formula & symmetry & theory & real dielectric function ε$_1$(633 nm) & ε$_2$ at 633 nm \\
\hline
CoVSe4 & Cm & r²SCAN+rVV10 & 11 & 16 \\